Calculated properties

crystal; space group; method; magnetic moment [μB per atom]
Zn3Y; #62; PBE; 0.00
Ga2Y; #191; PBEsol; 0.00
FeCuBaF7; #74; PBE; 0.40
tetragonal calcium titanium oxide; #140; r²SCANh; 0.00
SnCd2K2As; #99; r2SCAN; 0.00
MnNaCs2Cl6; #139; r²SCAN+rVV10; 0.40
dicalcium ferrite; #47; r²SCAN+U; 0.00
Ca2ZnH6; Fm-3m; r2SCAN; 0.00